Computed values

With PET-OMat-S (machine-learned potential), we obtain for Mg3Y4Ga in P4/mmm an elastic constant C44 of 42.60 GPa, a Poisson's ratio (Hill average) of 0.273, a longitudinal speed of sound in a polycrystal of 4.388 km/s, a transverse speed of sound in a polycrystal of 2.453 km/s and an elastic Debye temperature of 273.8 K.
With r²SCAN with spin–orbit coupling, we obtain for hole transport in Na2BaMg(PO4)2 in P-3 a Seebeck coefficient at 300 K (doping 1e+18 per cm³) of 784 μV/K, a Seebeck coefficient at 300 K (doping 1e+19 per cm³) of 586 μV/K, a Seebeck coefficient at 300 K (doping 1e+20 per cm³) of 389 μV/K and a Seebeck coefficient at 300 K (doping 1e+21 per cm³) of 201 μV/K.
Calculations on CsUO3Cl in P2_1/m with r2SCAN yield a field gradient Vzz (Cl) of -5.47 ×10²¹ V/m², a field gradient's asymmetry (Cl) of 0.39, a quadrupole coupling size (Cl) of 10.8 MHz and a highest NQR line (Cl) of 5.54 MHz.
With BEEF-vdW, we obtain for Au5NiAs in P4/mmm a density of states within about 0.4 eV of the Fermi level of 0.782 states/eV per atom.